Calculated properties

compound	space group	theory	result
PdCoO2/CdSe(0001)	-	DFT (r2SCAN)	interface energy per unit area -1.26 J/m2
orthorhombic EuZrS3	Pnma, No. 62	DFT (r2SCAN)	Eu phonon band center 80 cm-1; Zr phonon band center 154 cm-1; S phonon band center 223 cm-1
MgMnCo2C	P4/mmm	DFT (r2SCAN)	cell volume per atom 11.7 Å^3/atom
monoclinic Ca2ZrSnN4	P2/m, No. 10	vdW-DF-cx	Debye temperature (elastic) 629.1 K